With r²SCAN, we obtain for ScTiAs₂ in C2/m, No. 12 a formation energy from the elements of -1.28 eV per atom.
Calculations on Au₅CdAl₂ in Immm, No. 71 with r²SCAN yield a reflectance (λ = 450 nm) of 63 %, a reflectance (λ = 550 nm) of 68 %, a reflectance (λ = 633 nm) of 78 % and a reflectance (λ = 650 nm) of 79 %.
With HSE, we obtain for a Mn_Ti center (site 2 of 2) in Ti₃CrN₄ in Pmmm, No. 47 (substitution level 1/12) an energy of substitution of 2.47 eV.
With r2SCAN+rVV10 with HSE06 band edges, we obtain for Pd₁₆S₇(110) deposited on BP(110) (remark: this method failed a lab check: a barrier's change between two metals on one substrate) an n-type barrier height of 1.38 eV and a p-type barrier height of 0.57 eV.
With r2SCAN+rVV10 with HSE06 band edges, we obtain for N on S's site in Cd4SeS3 in Pmn21 (site 2a at 0 0.83 0.11, in the growth that favours it most) a defect formation enthalpy with the Fermi energy at midgap of 2.96 eV.
Calculations on NaCu2AsSe4 in P-42m with PET-OMAD-S (machine-learned potential) yield a cell volume per atom of 23.4 Å³ per atom.
With HSE, we obtain for Sm(SeO3)Cl in Pnma an optical dielectric constant of 3.02, an index of refraction of 1.74, a n_max − n_min of 0.096, an electronic zero-frequency reflectivity R(0) of 0.073 and an αe of 11.3 Å³ per formula unit.
Calculations on Ag2ScSn3Se6 in C2/m with r²SCAN yield a lightness (L*) of 71, an a* value of 0.00, a CIE b* of -3 and a chroma in the CIE L*a*b* colour space of 4.
Calculations on PbSi₂Ge₃ in P3m1, No. 156 with HSE yield a cell volume per atom of 24.3 Å³ per atom.
Calculations on Ti₅MnIr₄ in P4/mmm, No. 123 with r²SCAN yield a wavelength of the reflectance dip of 720 nm and a reflectivity at the bottom of the spectral dip of 53 %.
With r²SCAN, we obtain for InNbF6 in Fm-3m a cell volume per atom of 25.6 Å³ per atom.
With HISS+SOC, we obtain for Mg₄RhAg in P4/mmm, No. 123 (at 3 gigapascals) a cell volume per atom of 17.3 Å³ per atom.
Calculations on free holes in TeO₃ in C2/m, No. 12 with r2SCAN + SOC yield a peak τ-scaled power factor σS²/τ at 300 K of 19 ×10¹⁰ W/(m K² s), a peak τ-scaled power factor σS²/τ at 600 K of 30 ×10¹⁰ W/(m K² s) and a peak τ-scaled power factor σS²/τ at 900 K of 32 ×10¹⁰ W/(m K² s).
With r²SCAN, we obtain for TlBa2TaO6 in I4/m an effective mass of conduction electrons within the a–b plane of 0.36 m_0 and a c-axis electron effective mass of 0.37 m_0.
Calculations on Y₆CoIr in Pmc2₁, No. 26 with r²SCAN yield a N(EF) including spin-orbit coupling of 0.94 per eV per atom and a SOC-corrected cohesive energy of 4.75 eV per atom.
With r2SCAN with HSE06 band edges, we obtain for a Mg_Ga center in InGa₂N₃ in Cmc2₁, No. 36 (host decomposition products as atomic reservoirs) (remark: further charges may be stable) a defect formation enthalpy with the Fermi energy at midgap of 0.99 eV.